At the DFT-PBEsol level, RhZr2Ge (P21/m) shows a conventional cell volume (8 atoms) of 147.1 Å³ and a volume per atom of 18.38 Å³. At the DFT-r2SCAN level, Zn2Cu4SiGeSe6Te2 (Pm) shows a conventional cell volume of 364.2 Å³ and a number of formula units Z of 1. At the r2SCANh level, Zn2Cd2TeSe3 (C2) shows a conventional cell volume (16 atoms) of 431.0 Å³ and a volume per atom of 26.94 Å³. According to DFT-r2SCAN, Ga3ZrY (Immm) has a conventional cell volume (Z = 4) of 400.6 Å³ and a volume per atom of 20.03 Å³. According to PET-OMat-S (machine-learned potential), gray tin (tin) has a conventional cell volume (8 atoms) of 294.6 Å³. According to DFT-r2SCAN, Ag8Cu (P-31m) has a conventional cell volume (9 atoms) of 150.2 Å³. At the EAM (force field) level, Al4Ni3 (C2/m) shows a conventional cell volume (14 atoms) of 194.6 Å³. According to rev-vdW-DF2, AgTi (P4/mmm) has a conventional cell volume (2 atoms) of 33.67 Å³ and a volume per atom of 16.84 Å³. According to DFT-PBE, Ho2TbCo9Sn6 (P-62m) has a conventional cell volume (18 atoms) of 310.5 Å³. At the DFT-r2SCAN level, AuZnNi8Lu2 (P-4m2) shows a conventional cell volume of 158.6 Å³ and a number of formula units Z of 1. At the DFT-r2SCAN level, BAsO3 (R3c) shows a conventional cell volume (hexagonal axes, 30 atoms) of 413.1 Å³. According to PET-OMat-S (machine-learned potential), GaBP2 (P3m1) has a conventional cell volume (4 atoms) of 64.07 Å³. At the PET-OMAD-S (machine-learned potential) level, PbGe (F-43m) shows a conventional cell volume of 252.8 Å³, a number of formula units Z of 4 and a volume per atom of 31.60 Å³. At the DFT (LDA) level, NbSSe (R3m) shows a conventional cell volume (hexagonal axes, Z = 3) of 176.5 Å³. According to DFT-r2SCAN, PdRuZr4 (P4/mmm) has a conventional cell volume of 117.2 Å³ and a number of atoms in the cell of 6. According to DFT-PBEsol, BiLuSr2O6 (C2/m) has a conventional cell volume of 290.2 Å³, a number of formula units Z of 2 and a volume per atom of 14.51 Å³.